Simulation summary

Task: estimate the DD-RSH-CAM result for a missing Se atom in orthorhombic Ba2BiInSe5 in Cmc21 (Wyck. 4a, frac. coords. 0 0.5 0.91) (remark: further charges may be stable).
Answer: ε(0/2+) − Ev 1.21 eV and Ec − ε(0/2+) 0.83 eV

Q: What does HSE06 give for orthorhombic ordered Mg0.25Cd0.5Zn0.25Te in Pmm2?
A: The heat of formation is -0.70 eV atom⁻¹.